formula  space group  case  functional  median free path (heat carriers) [nm]  median speed (heat carriers) [km/s]  median lifetime (heat carriers) [ps]
ZnInGeAs3  Cm, #8  absolute temperature 600 K  r2SCAN+rVV10  83  2.4  32
ZnBeTe2  Pmc21, #26  absolute temperature 600 K  r2SCAN+rVV10  66  2.1  27
TiFe4Si3  P4/mmm, #123  absolute temperature 600 K  r2SCAN meta-GGA  15  3.8  4.8
Cu3NbSeS3  R3m, #160  absolute temperature 600 K  r2SCAN meta-GGA  36  2.3  14
Cu2MoSe4  I-42m, #121  absolute temperature 300 K  r2SCAN+rVV10  47  1.8  21
Mg2Al2Te2Se3  P-3m1  at 300 K  r2SCAN+rVV10  25  2.0  12
La2TiVO6  P21/c, #14  absolute temperature 600 K  r2SCAN+U  28  3.2  9.3
BaAuSF  Cmme  at 300 K  r2SCAN meta-GGA  23  1.5  16